MACE-MPA-0 (machine-learned potential) run on Zr2Ir3In2 (Cm) finished: unit cell volume = 268.3 Å³, number of atoms in the cell = 14, volume per atom = 19.16 Å³
PET-OMAD-S (machine-learned potential) run on Ga5AlAs6 (Cm) finished: unit-cell volume (24 atoms) = 546.2 Å³, volume per atom = 22.76 Å³
DFT (PBEsol) run on Ti2Fe3Si (P6_3/mmc) finished: volume of the unit cell = 147.5 Å³, number of atoms in the cell = 12, volume per atom = 12.29 Å³
DFT-LDA run on BaSr2Ag3O6 (C2/m) finished: unit-cell volume (24 atoms) = 351.6 Å³